{"formula": "Cu2CoMnO4", "sg": "I-4m2", "xc": "PBEsol", "conventional cell volume [Å³]": 149.8, "number of formula units Z": 2, "volume per atom [Å³]": 9.362}
{"formula": "Ca₃GeN", "sg": "Pm3̄m", "xc": "vdW-DF-C09", "conventional cell volume (Z = 1) [Å³]": 107.8, "volume per atom [Å³]": 21.56}
{"formula": "Ge₂La₂SnZn₆", "sg": "Amm2", "xc": "PET-OMat-S (machine-learned potential)", "conventional cell volume (Z = 2) [Å³]": 453.8}
{"formula": "TaW₆", "sg": "P1̄", "xc": "EAM (force field)", "conventional cell volume (7 atoms) [Å³]": 112.7}
{"formula": "Br₃ClCuRb₂", "sg": "Amm2", "xc": "r²SCAN+rVV10", "remark": "not the ground state", "conventional cell volume [Å³]": 488.4, "number of formula units Z": 2}
{"formula": "B2 AuZn", "sg": "Pm3̄m", "xc": "r2SCAN", "conventional cell volume [Å³]": 31.49, "number of formula units Z": 1}
{"formula": "GaInTe₃", "sg": "Cmc2₁", "xc": "PET-OMat-S+D3(BJ) (machine-learned potential)", "conventional cell volume (20 atoms) [Å³]": 634.7}
{"formula": "titanium monosilicide", "sg": "P6₃/mmc", "xc": "r2SCAN", "conventional cell volume (4 atoms) [Å³]": 68.28}
{"formula": "WAl3", "sg": "I4/mmm", "xc": "LDA", "conventional cell volume [Å³]": 117.1, "number of atoms in the cell": 8}
{"formula": "Tl2SnO3", "sg": "Pnma", "xc": "r²SCANh", "conventional cell volume [Å³]": 417.6, "number of atoms in the cell": 24}
{"formula": "Ag₂CuSbSe₄", "sg": "Amm2", "xc": "PBEsol", "conventional cell volume (Z = 2) [Å³]": 371.1}
{"formula": "BiFTe", "sg": "P6₃mc", "xc": "optB88-vdW", "conventional cell volume [Å³]": 167.0, "number of atoms in the cell": 6}